Simulation summary

HSE06 + SOC run on Ba5Bi2OSe (P4/mmm, #123) finished: intrinsic Saa(300 K) = 217 uV/K, intrinsic Saa(600 K) = 137 uV/K, intrinsic Saa(900 K) = 104 uV/K, intrinsic c-axis thermopower at room temperature = -413 uV/K, intrinsic c-axis thermopower at 600 K = -352 uV/K, intrinsic c-axis thermopower at 900 K = -269 uV/K
HSE06 + SOC run on BaMgSnSb2 (Cmc2_1, #36) finished: intrinsic Saa(300 K) = -12 uV/K, intrinsic Saa(600 K) = -27 uV/K, intrinsic Saa(900 K) = -38 uV/K, intrinsic Sbb(300 K) = 19 uV/K, intrinsic Sbb(600 K) = 28 uV/K, intrinsic Sbb(900 K) = 27 uV/K
r2SCAN + SOC run on MgBe2As2 (P-3m1, #164) (remark: The undoped crystal's own electrons and holes change the coefficient by 10 μV/K or more up to 10¹⁸ per cm³ at 900 K, and the second set's often at heavier doping and lower temperature too. Those values hang on the gap, and on giving electrons and holes the same relaxation time. r2SCAN usually makes a gap too narrow. HSE06 gives these bands a gap of 0.84 eV) finished: Seebeck coefficient α at 600 K without doping = -220 uV/K, Seebeck coefficient α at 900 K without doping = -174 uV/K
HSE06 + SOC run on ZnSnAs2 (R3m, #160) finished: Seebeck coefficient α at room temperature without doping = -36 uV/K, Seebeck coefficient α at 600 K without doping = -47 uV/K, Seebeck coefficient α at 900 K without doping = -71 uV/K